Calculated properties

HSE06 hybrid DFT run on alpha-quartz SiO2 [P3221], boron at the silicon position (B_{Si}) (remark: further charges may be stable) finished: ZPL (e⁻ capture at q = 0) = 6.01 eV, reorganization energy for electron capture by the q = 0 defect = 1.59 eV, average phonon energy for electron capture in charge state 0 = 105 meV, lower bound on the electron–phonon coupling strength (Huang–Rhys S) for electron capture at defect charge 0 = 15.2, classical nonradiative multiphonon (NMP) barrier for electron capture in charge state 0 = 3.06 eV, vertical emission energy for radiative electron capture by the 0 state = 4.41 eV
DFT (PBEsol) run on KLiSO4 [F-43m] finished: lowest zone-center optical phonon frequency (negative if imaginary) = -117.3 cm-1
r2SCAN meta-GGA run on Ce2AuP2O [P-1], calculated at 300 K finished: κ_L = 2.9 W m-1 K-1, lattice thermal conductivity κ_l in the absence of isotopic disorder = 2.9 W m-1 K-1, polycrystalline lattice thermal conductivity (100 nm grain size) = 1.8 W m-1 K-1, lattice thermal diffusivity (D_lat) = 1.5 mm²/s, volumetric heat capacity at constant volume = 1.86 MJ/(m³ K), heat-capacity-weighted relative anharmonic linewidth (% of phonon frequency) = 2.0
r2SCAN+rVV10 run on hexagonal Mo2GaC(10-12)/P-AuBr(001) stack (remark: this method failed a lab check: work of separation) finished: W_sep = 0.728 J/m²
r2SCAN+rVV10 run on C12H10CuN2O6 [Cc] finished: occupation n_2p per C atom = 2.5, C 2p-band center vs. VBM (occupied states) = -5.52 eV, occupation n_2p per O atom = 4.6, O 2p-band center vs. VBM (occupied states) = -4.72 eV
r2SCAN meta-GGA run on PbTiO3 [P21/m] finished: E_hull = 19 meV per atom, cohesive energy = 5.73 eV/atom, density ρ = 6.59 g/cm^3, DFT+SOC formation energy = -2.465 eV/atom; vs expt.: PbTiO3 (macedonite, P4mm): formation enthalpy = -1198.7 kJ/mol (298.15 K); PbTiO3 (macedonite, tetragonal, P4mm): density = 7.82 g/cm³ (natural mineral)
DFT (PBEsol) run on Rh5SnSi2 [I4/mcm] finished: shear modulus G = 30 GPa, Young's modulus = 87 GPa
r2SCAN + SOC run on In4S3 [Pnnm], positive charge carriers (holes) (remark: The undoped crystal's own electrons and holes change the coefficient by 10 μV/K or more up to 10¹⁸ per cm³ at 900 K, and the second set's often at heavier doping and lower temperature too. Those values hang on the gap, and on giving electrons and holes the same relaxation time. r2SCAN usually makes a gap too narrow. HSE06 gives these bands a gap of 1.03 eV) finished: peak τ-scaled power factor σS²/τ at room temperature under the constraint abs(S) ≥ 100 μV K⁻¹ = 3.9 ×10¹⁰ W/(m K² s)
r2SCAN+rVV10 run on amorphous Si93Zr7 oxide (remark: a learned potential made the glass) finished: electronic dielectric constant ε_el = 2.28, static dielectric constant κ = 4.36
HSE06 hybrid DFT run on RbMgVI6 [C2] finished: calculated minimum direct band gap = 1.95 eV, calculated SOC-corrected band gap = 1.66 eV
r2SCAN meta-GGA run on Ge3SiO8 [P3221] (remark: signs depend on the cell's orientation) finished: frequency-doubling coefficient d11 = -1.26 pm/V
r2SCAN meta-GGA run on Hf2PdNi3Al2 [P3m1], neutral Ni-on-Al antisite (next to 6 Ni), 32-atom cell, from the pure elements finished: ΔE_f = 1.60 eV
r2SCAN meta-GGA run on MgHfO3 [Pc] finished: density ρ = 7.27 g/cm^3, cohesive energy = 6.71 eV/atom
r2SCAN+U run on Mg2FeO4 [Cmmm] finished: heat capacity per unit mass at constant volume and 298 K = 0.732 kJ/(kg K)
r2SCAN with HSE06 band edges run on DyPS4 [I41/acd], N on S's site, site 32g at 0.07 0.0 0.84, in the growth that favours it most finished: formation energy with the Fermi level at midgap = 1.50 eV
r2SCAN meta-GGA run on Rb2MgClBr3 [Immm], (1 0 0)-oriented surface, t_film = 7.5 Å finished: E_surf = 0.22 J/m²
r2SCAN meta-GGA run on La6GdSe8 [Fm-3m], biaxially strained by -3.6% in the (001) plane finished: magnetization M = 0.48 μB/atom
r2SCAN meta-GGA run on CuZn2AlSe4 [I-42m] finished: elastic tensor component C11 = 93.6 GPa, elastic tensor component C12 = 54.5 GPa, elastic tensor component C13 = 56.1 GPa, elastic tensor component C33 = 94.4 GPa, elastic tensor component C44 = 42.5 GPa, elastic tensor component C66 = 42.0 GPa
r2SCAN + SOC run on Sr3ZnNb2O9 [P-3m1], electrons finished: Seebeck coefficient at 900 K and a carrier concentration of 1e+18 cm⁻³ = -748 uV/K, Seebeck coefficient at 900 K and a carrier concentration of 1e+19 cm⁻³ = -550 uV/K, Seebeck coefficient at 900 K and a carrier concentration of 1e+20 cm⁻³ = -358 uV/K, Seebeck coefficient at 900 K and a carrier concentration of 1e+21 cm⁻³ = -191 uV/K
r2SCAN meta-GGA run on NbCo6Ga5 [Cmmm] finished: shear modulus G = 87.3 GPa, Young's modulus = 225 GPa, Poisson's ratio σ = 0.29, density ρ = 9.02 g/cm^3, bulk modulus −V(∂P/∂V) = 179 GPa, elastic anisotropy (universal index) = 0.43
r2SCAN meta-GGA run on Y5PtS4 [I4/mmm] finished: reflectivity (450 nm) = 19 %, reflectivity (550 nm) = 40 %, reflectivity (633 nm) = 57 %, reflectivity (650 nm) = 60 %
DFT-LDA run on Sc3BiSeTe5 [Cm] finished: calculated E_g^dir = 0.654 eV
r2SCAN meta-GGA run on Hf8Tl3PbC4 [R-3m] finished: volume per atom = 17.8 Å³ per atom
HSE06 hybrid DFT run on YPaSe4 [C2/m] finished: calculated minimum direct band gap = 2.01 eV, calculated SOC-corrected band gap = 1.79 eV, calculated spin-orbit-corrected direct band-gap energy = 1.93 eV